Calculated properties

Ba2AuSe (space group Cmcm); r2SCAN+rVV10; PDOS(E_F) of barium 5d orbitals per eV per atom of Ba 0.94; PDOS(E_F) of gold 5d orbitals per eV per atom of Au 0.042; PDOS(E_F) of selenium 4p orbitals per eV per atom of Se 0.044
Sr2Pt5Ga4 (space group Fmmm); r²SCAN; second-order elastic constant C11 220 GPa; second-order elastic constant C12 64.1 GPa; second-order elastic constant C13 96.9 GPa; second-order elastic constant C22 140 GPa; second-order elastic constant C23 75.5 GPa; second-order elastic constant C33 202 GPa
Ba6Bi2SbAs (space group P2_1/c); r2SCAN+rVV10; Pugh ratio (K/G) 2.57; longitudinal speed of sound 2.71 km s⁻¹; shear-wave speed c_s 1.37 km s⁻¹; mean acoustic wave velocity 1.54 km s⁻¹; Debye temperature (Θ_D) 127 K; amorphous limit of the lattice thermal conductivity 0.23 W/mK
Sc3S4 (space group I4/mmm); r²SCAN; PDOS(E_F) of scandium 3d orbitals per eV per atom of Sc 0.52; PDOS(E_F) of sulfur 3p orbitals per eV per atom of S 0.044
Sr3Ta6Si4O26 (space group P-62m), Vac_O, 3f site at (0.78, 0, 0); DD-RSH-CAM (remark: further charges may be stable); (+2/+1) double donor level above the valence band 5.52 eV; (+2/+1) double donor level below the conduction band 0.85 eV; (+1/0) donor level above the valence band 5.88 eV; (+1/0) donor level below the conduction band 0.49 eV
SrLa3Ag4 (space group P4/mmm); r²SCAN; cell volume per atom 28.1 Å^3/atom
Sr4NiRe2O12 (space group R-3m); r2SCAN+U; modulus of the Ni atomic spin moment with SO coupling 1.71 μ_B; total m_s (with SOC) 2.00 μB per formula unit
ScHfIn6 (space group P4/mmm); r²SCAN; PDOS(E_F) of scandium 3d orbitals per eV per atom of Sc 0.49; PDOS(E_F) of hafnium 5d orbitals per eV per atom of Hf 0.51; PDOS(E_F) of indium 5s orbitals per eV per atom of In 0.077; PDOS(E_F) of indium 5p orbitals per eV per atom of In 0.15
WMoSe4 (space group P-6m2), hole-type charge carriers; HSE06 + SOC; Seebeck coefficient at 900 K and a carrier concentration of 1e+18 cm⁻³ 618 μV K⁻¹; Seebeck coefficient at 900 K and a carrier concentration of 1e+19 cm⁻³ 427 μV K⁻¹; Seebeck coefficient at 900 K and a carrier concentration of 1e+20 cm⁻³ 235 μV K⁻¹; Seebeck coefficient at 900 K and a carrier concentration of 1e+21 cm⁻³ 84 μV K⁻¹
Y4Ga2Ge5 (space group P2/m); r²SCAN; calculated bandgap 0.00 eV
K2MgPd3F12 (space group C2/m); r²SCAN; potassium 3p occupation number per atom 6.0; mean energy of the filled potassium 3p states measured from the Fermi level -12.84 eV; palladium 4d occupation number per atom 8.0; mean energy of the filled palladium 4d states measured from the Fermi level -3.05 eV; fluorine 2p occupation number per atom 5.7; mean energy of the filled fluorine 2p states measured from the Fermi level -4.47 eV
Ba2RhPt (space group Amm2); r²SCAN; resistivity–mean free path product along the worst axis 64.8 ×10⁻¹⁶ Ω m²
BaAg2O2 (space group I4_1/amd); WC; formation enthalpy -1.24 eV per atom
ZnICl (space group Cmmm); r2SCAN+rVV10; hole effective mass along a 0.69 mₑ; hole effective mass along the c axis 4.4 mₑ; b-axis hole effective mass 14 mₑ
TiTaCr4 (space group F-43m), (110) in-plane biaxial strain of +2%; DFT-LDA; cell volume per atom 13.1 Å^3/atom
α-ThC2; r²SCAN; vibrational free energy F_vib at T = 50 K 76 meV atom⁻¹; vibrational free energy F_vib at T = 100 K 74 meV atom⁻¹; vibrational free energy F_vib at T = 200 K 61 meV atom⁻¹; vibrational free energy F_vib at T = 298 K 42 meV atom⁻¹; vibrational free energy F_vib at T = 600 K -53 meV atom⁻¹; vibrational free energy F_vib at T = 1000 K -233 meV atom⁻¹
C5H6Br2N2 (space group Cmce); r2SCAN+rVV10; bulk modulus K 15 GPa
La2Ni4GeAs3 (space group P-4m2); r²SCAN; average imaginary part of the interband relative permittivity (800–2500 nm) 25
Ti4In3 (space group P6_3/m); DFT-LDA; density of electronic states g(E) within roughly 0.4 eV on either side of the Fermi level 1.092 states/eV per atom
B2Al2P3Sb (space group Cm); MACE-MPA-0+D3(BJ) (machine-learned potential); G_Hill 38.96 GPa; E_Hill 102.4 GPa; Voigt-Reuss-Hill Poisson ratio ν_VRH 0.314; Vickers hardness (empirical model) 5.884 GPa; speed of sound (longitudinal, polycrystalline) 6.399 km s⁻¹; S-wave velocity of the polycrystalline material 3.332 km s⁻¹
CsCl-type LiAg (space group Pm-3m); HSE06 + SOC; σ/τ (undoped, 300 K) 1300 ×10¹⁸ per Ω m s; σ/τ (undoped, 600 K) 1300 ×10¹⁸ per Ω m s; σ/τ (undoped, 900 K) 1300 ×10¹⁸ per Ω m s
Zn2Mo3O8 (space group P6_3mc); r2SCAN and r2SCAN+U; n_o 2.659; index of refraction for c-polarized light 2.124
CaP (space group P-62m), Vac_P⁰, phosphorus-rich environment, 4h position, fractional coordinates 1/3, 2/3, 0.2; r²SCAN; E_f (unrelaxed) 2.77 eV
GdSH (space group P6_3/mmc); LDA+U+SOC; hole effective mass (harmonic mean over directions) 0.158 mₑ; highest spin moment of any atom 6.825 μ_B; magnitude of the largest atomic orbital magnetic moment 0.012 μ_B